DFT results

Within r²SCAN, tetragonal In4ZnTi5 (space group P4/mmm) is found to have an In 5p orbital occupancy per atom of 2.5 and a band center ε_5p − EF of occupied In states of -3.21 eV.
Ta2Ga3Al (space group C2/m) was studied in r²SCAN, where its incompressibility equals 129 GPa.
Within LDA, tetragonal SnZnAu2S4 (space group I-42m) is found to have a formation energy from the elements of -0.27 eV/atom.
rhombohedral TlSbTe2 (10-14) covered by orthorhombic BaPd (010) was studied in r2SCAN+rVV10, where its shortest interatomic distance across the interface equals 3.57 Å and its interface dipole barrier equals -1.88 eV.
orthorhombic CaB2C2 (space group Cmce) was studied in the RPA on formation and cohesion (on r2SCAN's orbitals), where its atomisation energy per atom within the random phase approximation (RPA) equals 5.77 eV/atom and its formation energy in the random phase approximation equals -0.38 eV/atom.
The (11-20) surface of HfTiN (space group P3m1) (12.4 Å film) was studied in r2SCAN+SOC, where its E_vac − EF equals 3.16 eV.
orthorhombic CuGe2SeTe2 (space group Imm2) was studied in PET-OMat-S (machine-learned potential), where its GH equals 15.55 GPa, its E_VRH equals 39.78 GPa, its Hill-averaged Poisson ratio equals 0.279, its longitudinal acoustic velocity (polycrystalline average) equals 2.958 km s⁻¹, its speed of sound (shear waves, polycrystal) equals 1.638 km s⁻¹ and its ΘD (elastic) equals 183.6 K.
orthorhombic Ga3LaCa (space group Cmcm) was studied in r²SCAN, where its mean Bader charge on calcium atoms equals 1.36 e, its mean Bader charge on lanthanum atoms equals 1.47 e and its mean Bader charge on gallium atoms equals -0.94 e.
Within HSE, Hf3TiSi4O16 (space group P-4m2) is found to have a theoretical electronic band gap of 4.23 eV.
Electrons in the conduction band of triclinic PbC12N4H10Cl2 (space group P-1) was studied in HSE06 + SOC, where its peak thermoelectric power factor per relaxation time at 300 K equals 6.9 ×10¹⁰ W/(m K² s), its peak thermoelectric power factor per relaxation time at 600 K equals 8.1 ×10¹⁰ W/(m K² s) and its peak thermoelectric power factor per relaxation time at 900 K equals 7.2 ×10¹⁰ W/(m K² s).
Within GGA-PBEsol, cubic In4Pt4CdMg3 (space group P-43m) is found to have a density of states within about 0.4 eV of the Fermi energy of 0.427 states/eV per atom, a GH of 17.12 GPa, an E_VRH of 48.43 GPa, a highest Γ-point phonon frequency of the simulation cell of 240.3 1/cm, an energy of mixing ΔE_mix (reference states: MgPtIn and CdPtIn, both in space group F-43m) of -1.932 meV atom⁻¹ and a Hill-averaged Poisson ratio of 0.414.
V_Al^0 (next to 2 As and 2 P) in orthorhombic Al2In3P3As2 (space group Imm2) (30-atom cell, μi = μi(pure element)) was studied in WC (remark: doubtful: it includes the strain energy of another functional's geometry), where its E_f equals 4.36 eV.
Within r2SCAN+rVV10, amorphous Al39Hf37Zr24 oxide (remark: a learned potential made the glass; this method failed its lab check; its conductivities tend to be low) is found to have an Allen–Feldman thermal conductivity κAF at 300 K of 0.923 W/m-K and a 300 K thermal diffusivity of 0.363 mm²/s.
Within r2SCAN + SOC, electrons in the conduction band of monoclinic SnHgAg2SeS3 (space group Cm) (remark: The undoped crystal's own electrons and holes change the coefficient by 10 μV/K or more up to 10¹⁸ per cm³ at 600 K and up to 10¹⁹ at 900 K, and the second set's often at heavier doping and lower temperature too. Those values hang on the gap, and on giving electrons and holes the same relaxation time. r2SCAN usually makes a gap too narrow. HSE06 gives these bands a gap of 0.83 eV) is found to have a Seebeck coefficient at 300 K and a carrier concentration of 1e+18 cm⁻³ of -173 uV/K, a Seebeck coefficient at 300 K and a carrier concentration of 1e+19 cm⁻³ of -62 uV/K and a Seebeck coefficient at 300 K and a carrier concentration of 1e+20 cm⁻³ of -24 uV/K.
Within r²SCAN, monoclinic CuGeSbO5 (space group C2/c) is found to have a Pugh's ratio B/G of 2.12, a longitudinal sound velocity of 5.86 km s⁻¹, a transverse elastic wave velocity vt of 3.15 km s⁻¹, a mean acoustic wave velocity of 3.52 km s⁻¹, a Debye temperature (ΘD) of 459 K and a minimum phonon thermal conductivity of 1.3 W/m-K.
Within r2SCAN with HSE06 band edges, Zr_Pr in tetragonal Sc2Pr2BaO7 (space group P4_2/mnm) (under the most favorable growth conditions for the defect) is found to have a defect formation energy ΔHD,q (q = +1, EF = EV) of -2.98 eV, a defect formation energy ΔHD,q (q = 0, EF = EV) of 1.80 eV and a defect formation energy ΔHD,q (q = -1, EF = EV) of 6.80 eV.
cubic EuNaB12 (space group Fm-3m) was studied in r²SCAN, where its theoretical electronic band gap equals 0.00 eV.
MnI2·2H2O (space group C2/m) was studied in r2SCAN with the gap of HSE06, with independent particles, where its imaginary refractive index k of the film at 365 nm equals 0.00 and its Re(ñ) of the film at 365 nm equals 2.00.
The (101) surface of In2IrO6 (space group P42/mnm) (ending in InO over O, from the bulk band edges) was studied in HSE, where its surface electron affinity χ equals 5.65 eV.
Within GW (G0W0@r2SCAN), tetragonal RuSrO4 (space group I4_1/a) is found to have a theoretical electronic band gap of 2.37 eV.
rhombohedral Pt2KSe3 (space group R-3m) was studied in r2SCAN+rVV10, where its E(VB) − E(VB−1) equals 0.21 eV.
RbPrS2 (space group R-3m) (at 600 K) was studied in r2SCAN+rVV10, where its lattice thermal conductivity κL of an individual 100 nm crystallite along the a axis equals 1.7 W/m-K, its lattice contribution to the thermal conductivity along b within one grain of size 100 nm equals 1.7 W/m-K and its lattice thermal conductivity along the c axis within a single 100 nm grain equals 0.93 W/m-K.
cubic CoBaCsF6 (space group F-43m) was studied in r2SCAN+U, where its formation energy from the elements equals -3.06 eV/atom.
Within r2SCAN+rVV10, the SnS2/PtTe2 vdW heterojunction (remark: unreliable, as it has next to no gap) is found to have an interlayer binding energy of 13.5 meV/Å², an interfacial distance of 3.60 Å and an interfacial dipole step ΔV of 0.111 eV.
trigonal Zn3MgSc2 (space group P-3m1) was studied in r²SCAN, where its elastic tensor component C11 equals 154 GPa, its elastic tensor component C12 equals 43.2 GPa, its elastic tensor component C13 equals 29.6 GPa, its elastic tensor component C33 equals 167 GPa, its elastic tensor component C44 equals 40.9 GPa and its elastic tensor component C14 equals 21.2 GPa.
Within r²SCAN, trigonal Ti3CAsN (space group P-3m1) is found to have an imaginary part of the dielectric constant due to interband transitions at 3 eV of 12 and an imaginary part of the dielectric constant due to interband transitions at 5 eV of 8.6.
Within PET-OMat-S (machine-learned potential), tetragonal Mo3V4Zr (space group P4/mmm) is found to have a formation energy from the elements of 0.00 eV/atom.
Within r²SCAN, zinc silicate-II is found to have a hydrostatic pressure coefficient of the energy gap of 35.6 meV/GPa, a theoretical band gap volume deformation potential of -5.32 eV, a theoretical hydrostatic deformation potential of the lowest direct gap (dE/d ln V) of -4.57 eV and a bulk modulus of 149 GPa.
tetragonal Rh9Nb2Sc (space group P4/mmm) was studied in r²SCAN, where its imaginary part of the dielectric constant due to interband transitions at 3 eV equals 37 and its imaginary part of the dielectric constant due to interband transitions at 5 eV equals 8.6.
La4Fe3IrSi4 (space group P-4m2) was studied in r²SCAN, where its mass density equals 6.86 g cm⁻³.
Dy2HfS5 (space group Pnma) (at 600 K) was studied in r²SCAN, where its κL equals 1.7 W/m-K, its lattice contribution to thermal conductivity in the isotopically pure limit equals 1.7 W/m-K, its κph with boundary scattering for 100 nm grains equals 1.3 W/m-K, its lattice contribution to the thermal diffusivity equals 0.84 mm²/s, its ρc_v equals 2.01 MJ/(m³ K) and its anharmonic linewidth/frequency (heat-capacity-weighted, %) equals 4.0.
Within PET-OMAD-S+D3(BJ) (machine-learned potential), Sn4SiS4Se6 (space group P3m1) is found to have a formation energy from the elements of -0.43 eV/atom.